First-principles data

When radium tin fluoride (RaSnF4) (P4/nmm, No. 129) is calculated with r²SCAN+rVV10, the energy above hull is 0.0 meV/atom, the cohesive energy is 4.80 eV/atom, the density is 6.65 g/cm³ and the formation energy with spin-orbit coupling is -3.341 eV/atom.

We ran r2SCAN on InHfRuO$_{6}$ (P4$_{2}$nm, #102) and found that its energy above hull is 42 meV/atom, its cohesive energy is 5.71 eV/atom, its density is 7.50 g/cm³ and its formation energy with spin-orbit coupling is -2.139 eV/atom.

We ran r2SCAN on TmAgHfS4 (Imma) (remark: 4f levels left out) and found that its energy above hull is 0.0 meV/atom, its density is 6.02 g/cm³ and its formation energy with spin-orbit coupling is -1.681 eV/atom.

When In$_{2}$GaAlSe$_{6}$ (C2/c, #15) is calculated with r²SCAN+rVV10, the energy above hull is 51 meV/atom, the cohesive energy is 3.55 eV/atom and the density is 5.16 g/cm³.

We ran r2SCAN on RbLi3Cd4F12 (Im-3) and found that its energy above hull is 72 meV/atom, its cohesive energy is 3.70 eV/atom and its density is 4.83 g/cm³.

When Dion–Jacobson layered perovskite CsLaNb$_{2}$O$_{7}$ is calculated with r2SCAN, the energy above hull is 10 meV/atom, the cohesive energy is 6.50 eV/atom and the density is 5.47 g/cm³.

We ran r²SCAN+rVV10 on NpO2(NO3)2·3H2O (P-1) and found that its energy above hull is 0.0 meV/atom, its cohesive energy is 4.20 eV/atom, its density is 3.60 g/cm³ and its formation energy with spin-orbit coupling is -1.209 eV/atom.

When RaIF (P4/nmm, #129) is calculated with r²SCAN+rVV10, the energy above hull is 0.0 meV/atom, the cohesive energy is 4.51 eV/atom, the density is 6.75 g/cm³ and the formation energy with spin-orbit coupling is -3.162 eV/atom.

We ran r2SCAN on PbAsO$_{2}$Cl (P2$_{1}$2$_{1}$2$_{1}$, #19) and found that its energy above hull is 0.0 meV/atom, its cohesive energy is 3.91 eV/atom, its density is 5.80 g/cm³ and its formation energy with spin-orbit coupling is -1.307 eV/atom.

We ran r2SCAN on thallium tetrafluoroborate (Pnma, #62) and found that its energy above hull is 0.0 meV/atom, its cohesive energy is 4.80 eV/atom, its density is 5.24 g/cm³ and its formation energy with spin-orbit coupling is -2.796 eV/atom.

We ran r2SCAN on Na$_{2}$BaOsO$_{5}$ (Immm, #71) and found that its energy above hull is 57 meV/atom, its cohesive energy is 4.83 eV/atom, its density is 6.07 g/cm³ and its formation energy with spin-orbit coupling is -1.887 eV/atom.

When C$_{6}$H$_{12}$N$_{2}$S$_{4}$ (C2/m, #12) is calculated with r²SCAN+rVV10, the energy above hull is 213 meV/atom, the cohesive energy is 4.03 eV/atom and the density is 1.54 g/cm³.

When Pb2Pa2S7 (Imm2) is calculated with r2SCAN, the energy above hull is 26 meV/atom, the cohesive energy is 4.89 eV/atom, the density is 7.16 g/cm³ and the formation energy with spin-orbit coupling is -1.307 eV/atom.

When FeSb4 (C2221) is calculated with r2SCAN, the energy above hull is 116 meV/atom, the cohesive energy is 2.85 eV/atom, the density is 7.46 g/cm³ and the formation energy with spin-orbit coupling is 0.118 eV/atom.

When Ba$_{2}$GeSb$_{2}$ (P2$_{1}$/c, #14) is calculated with r²SCAN+rVV10, the energy above hull is 0.0 meV/atom, the cohesive energy is 3.80 eV/atom, the density is 5.41 g/cm³ and the formation energy with spin-orbit coupling is -0.985 eV/atom.

When BaCoF6 (C2/m) is calculated with r²SCAN+U, the energy above hull is 0.0 meV/atom and the density is 4.75 g/cm³.

When C$_{12}$H$_{8}$N$_{2}$O$_{4}$S$_{3}$ (P2$_{1}$2$_{1}$2, #18) is calculated with r²SCAN+rVV10, the energy above hull is 447 meV/atom, the cohesive energy is 4.91 eV/atom and the density is 1.75 g/cm³.

We ran r2SCAN on Cu$_{2}$ZnHfS$_{4}$ (I-42m, #121) and found that its energy above hull is 69 meV/atom, its cohesive energy is 4.38 eV/atom, its density is 5.26 g/cm³ and its formation energy with spin-orbit coupling is -0.944 eV/atom.

We ran r²SCAN+rVV10 on CsIn$_{2}$I$_{3}$ (C2/c, #15) and found that its energy above hull is 78 meV/atom, its cohesive energy is 2.61 eV/atom, its density is 4.47 g/cm³ and its formation energy with spin-orbit coupling is -0.856 eV/atom.

When gallium thorium bromide (Ga3ThBr7) (Cm, No. 8) is calculated with r²SCAN+rVV10, the energy above hull is 110 meV/atom, the cohesive energy is 3.48 eV/atom, the density is 4.44 g/cm³ and the formation energy with spin-orbit coupling is -1.128 eV/atom.

When K2ZnSi4O10 (P212121) is calculated with r2SCAN, the energy above hull is 0.0 meV/atom, the cohesive energy is 5.71 eV/atom and the density is 2.77 g/cm³.

When Sm$_{5}$O$_{4}$(SeO$_{3}$)$_{2}$Cl$_{3}$ (C2/m, #12) is calculated with r2SCAN (remark: 4f levels left out), the energy above hull is 6 meV/atom and the density is 5.70 g/cm³.

When K$_{2}$Mn$_{3}$Se$_{4}$ (Ibam, #72) is calculated with r²SCAN+rVV10, the energy above hull is 0.0 meV/atom, the cohesive energy is 3.74 eV/atom and the density is 4.00 g/cm³.

We ran r²SCAN+U+rVV10 on KNaCoCl$_{4}$ (P2$_{1}$/m, #11) and found that its energy above hull is 41 meV/atom and its density is 2.44 g/cm³.

When Sr2Zn2P3 (C2/m) is calculated with r2SCAN, the energy above hull is 2 meV/atom, the cohesive energy is 3.34 eV/atom and the density is 4.30 g/cm³.

When Tb(OH)$_{2}$Br (P2$_{1}$/m, #11) is calculated with r²SCAN+rVV10 (remark: 4f levels left out), the energy above hull is 0.0 meV/atom and the density is 6.06 g/cm³.

When cobalt niobate (C2/m, #12) is calculated with r²SCAN+U, the energy above hull is 63 meV/atom and the density is 5.12 g/cm³. Measurements on CoNb2O6 (Pbcn) find a density of 5.56 g/cm³.

When K$_{2}$AtBr$_{5}$ (P-1, #2) is calculated with r²SCAN+rVV10, the energy above hull is 79 meV/atom, the density is 3.83 g/cm³ and the formation energy with spin-orbit coupling is -1.033 eV/atom.

When tantalum diselenide (Pm, #6) is calculated with r²SCAN+rVV10, the energy above hull is 0.0 meV/atom, the density is 8.40 g/cm³ and the formation energy with spin-orbit coupling is -0.941 eV/atom. Experimentally, TaSe2 (2H, P63/mmc) has a density of 8.66 g/cm³.

We ran r2SCAN on Cu$_{4}$I$_{2}$BrCl (I-42m, #121) and found that its energy above hull is 53 meV/atom, its cohesive energy is 2.89 eV/atom, its density is 5.38 g/cm³ and its formation energy with spin-orbit coupling is -0.291 eV/atom.

When Ba$_{2}$SiTe$_{4}$ (P2$_{1}$/m, #11) is calculated with r²SCAN+rVV10, the energy above hull is 3 meV/atom, the cohesive energy is 4.04 eV/atom, the density is 5.20 g/cm³ and the formation energy with spin-orbit coupling is -1.273 eV/atom. Experimentally, Ba2SiTe4 (P21/m) has a density of 5.2 g/cm³ (monoclinic, calculated from lattice parameters, X-ray).

When C$_{22}$H$_{28}$N$_{2}$NiO$_{10}$ (P-1, #2) is calculated with r²SCAN+rVV10, the energy above hull is 139 meV/atom, the cohesive energy is 4.84 eV/atom and the density is 1.62 g/cm³.